DFT results

With DFT (r2SCAN), we obtain for Mn3ZnC2 in No. 194 a unit cell volume of 125.6 Å³, a number of atoms in the cell of 12 and a volume per atom of 10.47 Å³.
Calculations on AgGa2AsSe2 in No. 119 with PBE0 yield a unit cell volume of 291.8 Å³ and a number of atoms in the cell of 12.